First-principles data

[BLYP] ScWFe (Imma, No. 74): density of states within about 0.4 eV of the Fermi energy = 0.857 states/eV per atom, spin polarization near E_F = -8.02 %, highest spin magnetic moment among all atomic sites = 0.673 μB
[DFT-HSE06] Nb3W3Mo (Cm, No. 8), substitutional Cr impurity at the W site (site 1 of 3), 1 out of 12: density of states within about 0.4 eV of the Fermi energy = 0.524 states/eV per atom
[r²SCAN+SOC] LaIr2GaGe (P4/nmm, No. 129), neutral interstitial Ga, 30-atom host supercell: density of states within about 0.4 eV of the Fermi energy = 0.427 states/eV per atom
[WC] Hf2NiAl3 (R-3m), neutral Hf vacancy, 24-atom cell: density of states within about 0.4 eV of the Fermi energy = 0.711 states/eV per atom
[DFT-r2SCAN] V3RuNi3Si5 (R3m), Ta substituting for V (site 2 of 3), 1 in 9: density of states within about 0.4 eV of the Fermi energy = 0.449 states/eV per atom, spin polarization near E_F = 5.50 %, net spin magnetization integrated over the cell = 6.28 μB, highest spin magnetic moment among all atomic sites = 1.005 μB
[DFT-r2SCAN] YSi3 (I4/mmm, No. 139), substitutional Ti impurity at the Y site (17-fold site), 1 out of 8: density of states within about 0.4 eV of the Fermi energy = 0.384 states/eV per atom
[HISS] MgHfZn11 (P-1, No. 2), substitutional Li impurity at the Zn site (site 5 of 7), 1 out of 22: density of states within about 0.4 eV of the Fermi energy = 0.199 states/eV per atom
[DFT-r2SCAN] Ba4As (I4/m, No. 87), neutral vacancy on the As sublattice, 25-atom host supercell: density of states within about 0.4 eV of the Fermi energy = 1.052 states/eV per atom
[DFT-PBEsol] Pd3Ni3GeSi2 (P-62m, No. 189): density of states within about 0.4 eV of the Fermi energy = 0.298 states/eV per atom
[DFT-HSE06] RhPt2Sn4 (C2/m): density of states within about 0.4 eV of the Fermi energy = 0.292 states/eV per atom
[DFT-PBEsol] BaRhBiO6 (P-31m, No. 162): density of states within about 0.4 eV of the Fermi energy = 0.335 states/eV per atom, energy relative to the ordered P312 structure = 4.001 meV atom⁻¹
[DFT-PBEsol] ZrScAl (P3m1, No. 156), superlattice, 4/4 stacking: density of states within about 0.4 eV of the Fermi energy = 1.077 states/eV per atom
[rVV10] Zr3Ta5N8 (Amm2, No. 38), in the unit cell of Ta5Nb3N8: density of states within about 0.4 eV of the Fermi energy = 0.321 states/eV per atom
[DFT-r2SCAN] CaYAgIn (F-43m, No. 216), neutral vacancy on the Ag sublattice, 32-atom host supercell: density of states within about 0.4 eV of the Fermi energy = 0.513 states/eV per atom
[r²SCAN+SOC] ZrAuCu4 (F-43m, No. 216): density of states within about 0.4 eV of the Fermi energy = 0.429 states/eV per atom
[HISS] VW2MoSi8 (Cmmm, No. 65): density of states within about 0.4 eV of the Fermi energy = 0.196 states/eV per atom
[WC] BaSrCa2Zn4Sn4 (C2/m, No. 12) (remark: doubtful): density of states within about 0.4 eV of the Fermi energy = 0.283 states/eV per atom
[optPBE-vdW] CoPt6Ni5 (P4/mmm, No. 123): density of states within about 0.4 eV of the Fermi energy = 1.458 states/eV per atom, spin polarization near E_F = -39.64 %, highest spin magnetic moment among all atomic sites = 1.923 μB
[DFT (LDA)] NiAs-type aluminium arsenide (P63/mmc, No. 194), substitutional Ni impurity at the Al site, 1 out of 18: density of states within about 0.4 eV of the Fermi energy = 0.270 states/eV per atom
[HSE06+D3(BJ)] LuSe5 (Cmcm, No. 63), in the unit cell of ScSe5: density of states within about 0.4 eV of the Fermi energy = 0.225 states/eV per atom
[DFT-r2SCAN] GePbC (I41md, No. 109) (remark: doubtful: the cell's symmetry or starting geometry may have kept it from a lower structure): density of states within about 0.4 eV of the Fermi energy = 0.423 states/eV per atom
[DFT-PBEsol] FePtNi (P4mm, No. 99): density of states within about 0.4 eV of the Fermi energy = 1.300 states/eV per atom, spin polarization near E_F = -29.79 %, highest spin magnetic moment among all atomic sites = 2.774 μB
[r²SCAN+SOC] SrLa5In6 (Immm, No. 71), neutral antisite La on the In sublattice (next to 6 In, 6 La and 2 Sr), 24-atom host supercell: density of states within about 0.4 eV of the Fermi energy = 0.758 states/eV per atom
[DFT-r2SCAN] TaOF2 (P4/mmm, No. 123): density of states within about 0.4 eV of the Fermi energy = 0.456 states/eV per atom
[DFT-r2SCAN] Hf2WTiO8 (Pm, No. 6), substitutional Cl impurity at the O site (site 6 of 8), 1 out of 16 (remark: doubtful): density of states within about 0.4 eV of the Fermi energy = 0.146 states/eV per atom, spin polarization near E_F = 94.85 %, net spin magnetization integrated over the cell = 5 μB, highest spin magnetic moment among all atomic sites = 1.435 μB
[DFT (LDA)] TiTaO4 (P2/c, No. 13): density of states within about 0.4 eV of the Fermi energy = 0.520 states/eV per atom, spin polarization near E_F = 41.51 %, highest spin magnetic moment among all atomic sites = 0.577 μB
[DFT-r2SCAN] ZrIrCuAl (F-43m): density of states within about 0.4 eV of the Fermi energy = 0.589 states/eV per atom
[OFR2] VCrGaC (P-3m1, No. 164): density of states within about 0.4 eV of the Fermi energy = 0.705 states/eV per atom
[DFT-HSE06] Pt5Au (P4/mmm, No. 123), substitutional Ni impurity at the Pt site (site 3 of 3), doped with 5% nickel (remark: doubtful: the cells may be in different spin or electronic states, so their differences needn't come from the stated change): density of states within about 0.4 eV of the Fermi energy = 0.576 states/eV per atom, spin polarization near E_F = -40.99 %, net spin magnetization integrated over the cell = 11.34 μB
[HSEsol] Sc4HfTiIr6 (C2/m, No. 12), -1% (100) biaxial strain: density of states within about 0.4 eV of the Fermi energy = 0.277 states/eV per atom, elastic strain energy = 4.039 meV atom⁻¹, ⟨σ_∥⟩ (tension positive) = -4.093 GPa
[DFT-r2SCAN] Hf5TaC2 (P3m1, No. 156), neutral O in an interstitial position, 32-atom host supercell: density of states within about 0.4 eV of the Fermi energy = 0.590 states/eV per atom
[DFT-PBEsol] MgLa2Y (P4mm, No. 99), neutral antisite Y on the La sublattice (next to 8 La and 4 Y), 32-atom host supercell: density of states within about 0.4 eV of the Fermi energy = 1.255 states/eV per atom